DFT results

| Formula | Symmetry | Theory | Remark | Magnetic moment [μB/formula unit] |
|---|---|---|---|---|
| GdPt3Ge | P4mm | r2SCAN | - | 0.00 |
| orthorhombic gadolinium scandate | - | MS2 | other calculations of this phase find no net moment | 7.0 |
| YMoSe3 | P3m1 | LDA | - | 0.14 |
| MgAs2 | P4_12_12 | r2SCAN+rVV10 | - | 0.00 |
| Na2RaBa2HgAs2S2 | P-3m1 | r2SCAN | - | 0.00 |
| CsLiScIn3 | P4/nmm | r2SCAN+rVV10 | - | 0.00 |
| Fe5Pt | Cmmm | r2SCAN | - | 14.63 |
| Y4Ag | I4/m | r2SCAN | - | 0.00 |
| CoCu3 | Cmcm | PBEsol | another spin order may be lower | 1.6 |
| Sm4NiZn | F-43m | r2SCAN | 4f moments left out | 0.00 |
| HgGeF6 | R-3 | r2SCAN | - | 0.00 |
| Na2UP2 | P-3m1 | r2SCAN | the magnetic order is undecided | 2.0 |
| Ba2Pd2Sn | Fdd2 | r2SCAN | - | 0.00 |
| GdCd4O(BO3)3 | Cm | vdW-DF3-opt2 | - | 7.00 |
| ThCoSn | Pnma | r2SCAN | - | 0.98 |
| Co3Al2B2 | Cmmm | PBEsol | - | 0.00 |